Simulation summary

r2SCAN+rVV10 run on In2GeSe4 (C2/m), (110) surface, ending in Se over In finished: calculated gap at face = 0.27 eV
r2SCAN with HSE06 band edges run on Ag2MgGeO4 (I-4), Ag on Mg's site, in equilibrium with the phases into which the crystal would decompose finished: formation energy with Fermi level at valence band top (charge -1) = 2.33 eV
r2SCAN+rVV10 run on NiSi2(110) covered by TaSi2(10-10) finished: work of separation = 2.79 J/m², shortest distance across = 2.36 Å, contact potential = -0.91 eV
r2SCAN with spin–orbit coupling run on cubic Cr2Te4Zn (Fd-3m, No. 227) finished: orbital moments (spins along a, Cr) = 0.018 μB, orbital moments (spins along a, Te) = 0.008 μB